First-principles data

V2FePt (P4/mmm)
functional: r²SCAN
reflectance at 450 nm: 60 %
reflectance at 550 nm: 55 %
reflectance at 633 nm: 57 %
reflectance at 650 nm: 57 %

VFeZn (I4mm)
functional: r2SCAN+SOC
local orbital moment on V for spin quantisation along the c axis: -0.025 Bohr magnetons
orbital moment μ_L of V for spins parallel to the a axis: -0.027 Bohr magnetons